Computed values

| Compound | Space group | Case | Theory | Result |
|---|---|---|---|---|
| Sc2RuGa | P4/mmm | at 1.5 GPa | r²SCAN | N(E) within ~0.2 eV of E$_{F}$ 0.377 states/eV per atom; ⟨v$_{F}$⟩ 5.496 10⁵ m/s |
| MnIr$_{2}$B$_{2}$ | #164 | - | r²SCAN | largest atomic magnetic moment 4.04 μ_B; μ$_{0M}$ 0.00 T; modulus of the electron spin polarization P(E$_{F}$) 0.00 %; energy change from FM to the most stable non-FM ordering -4 meV per magnetic atom |